We ran N12 on SrCr2C2 (space group I4/mmm) and found that its magnetic moment is 0.00 μB per formula unit. We ran DFT-r2SCAN on RuTeSe (space group No. 10) and found that its net moment is 0.00 μB per formula unit. When Ca2NI (space group R-3m) is calculated with r2SCAN+rVV10, the total spin moment is 0.00 μB per formula unit. We ran SCAN on CoNiAgAl3 (space group No. 99) (remark: another spin order may be lower) and found that its total spin moment is 0.70 μB per formula unit. When Y6ZnAl (space group No. 139) is calculated with DFT-r2SCAN, the total spin moment is 0.00 μB per formula unit. When Sr2AgRuO6 (space group No. 146) is calculated with DFT-r2SCAN, the total magnetic moment is 1.0 μB/formula unit. When Ti3Mn (space group No. 71) is calculated with DFT-r2SCAN, the magnetic moment per formula unit is 0.00 μB. When NbAl3 (space group Pm-3m) is calculated with DFT-r2SCAN, the total magnetic moment is 0.00 μB/formula unit.